Calculated properties

Task: estimate the DFT (r2SCAN) result for DyZnGa in P63/mmc.
Answer: CIELAB lightness L* 73, CIELAB a* (+ red, − green) 6, CIE b* 10 and C* 11

Task: estimate the DFT (r2SCAN) result for intermetallic Y2Cu7Ga3 in P2/m, #10.
Answer: CIELAB lightness L* 75, CIELAB a* (+ red, − green) 12, CIE b* 7 and C* 14

Q: What does DFT (r2SCAN) give for Pt5Ge in P-1?
A: The CIELAB lightness L* is 83, the CIELAB a* (+ red, − green) is 1, the CIE b* is 5 and the C* is 5.

Task: estimate the r²SCAN+rVV10 result for intermetallic LaY2Bi3 in Immm, #71.
Answer: CIELAB lightness L* 70, CIELAB a* (+ red, − green) 0.00, CIE b* -1 and C* 1

Q: What does DFT (r2SCAN) give for CaScB4 in P6/mmm?
A: The CIELAB lightness L* is 68, the CIELAB a* (+ red, − green) is -10, the CIE b* is 0.00 and the C* is 10.

Task: estimate the DFT (r2SCAN) result for Sc4GeC2Sb in P-6m2, #187.
Answer: CIELAB lightness L* 78, CIELAB a* (+ red, − green) 1, CIE b* 7 and C* 7

Q: What does DFT (r2SCAN) give for SmRhSi3 in I4mm?
A: The CIELAB lightness L* is 79, the CIELAB a* (+ red, − green) is 1, the CIE b* is 2 and the C* is 2.

Task: estimate the r²SCAN+rVV10 result for Th6RuTe2 (thorium ruthenium telluride) in P-62m, #189.
Answer: CIELAB lightness L* 85, CIELAB a* (+ red, − green) 2, CIE b* 10 and C* 10

Task: estimate the DFT (r2SCAN) result for quadruple perovskite CaCu3Ru4O12.
Answer: CIELAB lightness L* 58 and CIE b* 3

Task: estimate the DFT (r2SCAN) result for TmCo2Si2 (thulium cobalt silicide) in I4/mmm, #139.
Answer: CIELAB lightness L* 72, CIELAB a* (+ red, − green) 6, CIE b* 5 and C* 7

Task: estimate the DFT (r2SCAN) result for Sc2PtGa3 in Pmm2.
Answer: CIELAB lightness L* 78, CIELAB a* (+ red, − green) 1, CIE b* 4 and C* 4

Q: What does DFT (r2SCAN) give for intermetallic La3Pt8Al in R3m, #160?
A: The CIELAB lightness L* is 78, the CIELAB a* (+ red, − green) is -3, the CIE b* is 1 and the C* is 3.

Q: What does DFT (r2SCAN) give for Bi6AsO12 in R-3, #148?
A: The CIELAB lightness L* is 49, the CIELAB a* (+ red, − green) is -1, the CIE b* is -5 and the C* is 5.

Q: What does DFT (r2SCAN) give for intermetallic Ti12Nb6Ir in R-3, #148?
A: The CIELAB lightness L* is 83, the CIELAB a* (+ red, − green) is 0.00, the CIE b* is 2 and the C* is 2.

Task: estimate the DFT (r2SCAN) result for intermetallic SrAu4Zn6 in P-6m2, #187.
Answer: CIELAB lightness L* 92, CIELAB a* (+ red, − green) -1, CIE b* 2 and C* 2

Task: estimate the DFT (r2SCAN) result for SrCu6Si4 (strontium copper silicide) in P-6m2, #187.
Answer: CIELAB lightness L* 82, CIELAB a* (+ red, − green) 2, CIE b* 6 and C* 7

Task: estimate the DFT (r2SCAN) result for ordered ScIr2Ga0.5Al0.5 in P4/mmm, #123.
Answer: CIELAB lightness L* 81, CIE b* 22 and C* 24

Task: estimate the DFT (r2SCAN) result for intermetallic Sc3Ru2 in I4/mmm, #139.
Answer: CIELAB lightness L* 74, CIELAB a* (+ red, − green) 3, CIE b* 8 and C* 8

Q: What does DFT (r2SCAN) give for MgPd2PtB (magnesium palladium platinum boride) in P4/mmm, #123?
A: The CIELAB lightness L* is 84, the CIELAB a* (+ red, − green) is -4, the CIE b* is 9 and the C* is 10.

Task: estimate the DFT (r2SCAN) result for intermetallic MgAg8Ga6 in R-3, #148.
Answer: CIELAB lightness L* 90, CIELAB a* (+ red, − green) 1, CIE b* 1 and C* 2

Task: estimate the DFT (r2SCAN) result for Mg2Rh5GaSi2 (magnesium rhodium gallium silicide) in P4/mbm, #127.
Answer: CIELAB lightness L* 77, CIELAB a* (+ red, − green) 1, CIE b* 8 and C* 8

Q: What does DFT (r2SCAN) give for Zr3NbO (zirconium niobium oxide) in Pm-3m, #221?
A: The CIELAB lightness L* is 81, the CIELAB a* (+ red, − green) is 2, the CIE b* is 1 and the C* is 2.

Q: What does DFT (r2SCAN) give for SrRh3C (strontium rhodium carbide) in Pm-3m, #221?
A: The CIELAB lightness L* is 82, the CIELAB a* (+ red, − green) is -3, the CIE b* is 6 and the C* is 6.

Q: What does DFT (r2SCAN) give for Zr3PtS (zirconium platinum sulfide) in Cmcm, #63?
A: The CIELAB lightness L* is 80, the CIELAB a* (+ red, − green) is -2, the CIE b* is 9 and the C* is 9.

Task: estimate the DFT (r2SCAN) result for intermetallic Zr6NiAu2 in P-62m, #189.
Answer: CIELAB lightness L* 81, CIELAB a* (+ red, − green) -4, CIE b* 4 and C* 6

Q: What does DFT (r2SCAN) give for MnPt3 in P63/mmc?
A: The CIELAB lightness L* is 81, the CIELAB a* (+ red, − green) is 0.00, the CIE b* is 3 and the C* is 3.

Q: What does DFT (r2SCAN) give for intermetallic Pt2NiSn in I4/mmm, #139?
A: The CIELAB lightness L* is 80, the CIELAB a* (+ red, − green) is -1, the CIE b* is 7 and the C* is 7.

Task: estimate the DFT (r2SCAN) result for intermetallic LaTi2Rh2 in I4/mmm, #139.
Answer: CIELAB lightness L* 77, CIELAB a* (+ red, − green) 1, CIE b* 5 and C* 5

Q: What does r²SCAN+rVV10 give for Sc2InTe4 (scandium indium telluride) in Cmcm, #63?
A: The CIELAB lightness L* is 72, the CIELAB a* (+ red, − green) is -3, the CIE b* is -1 and the C* is 3.

Task: estimate the DFT (r2SCAN) result for intermetallic MgAg3Al2 in P4/mmm, #123.
Answer: CIELAB lightness L* 87, CIELAB a* (+ red, − green) 2, CIE b* -3 and C* 4

Q: What does DFT (r2SCAN) give for Mn4AuAlC2 in P-6m2?
A: The CIELAB lightness L* is 77, the CIELAB a* (+ red, − green) is 2, the CIE b* is 4 and the C* is 4.

Task: estimate the DFT (r2SCAN) result for intermetallic Ta3VCr8 in P3m1, #156.
Answer: CIELAB lightness L* 83, CIELAB a* (+ red, − green) -1, CIE b* 0.00 and C* 1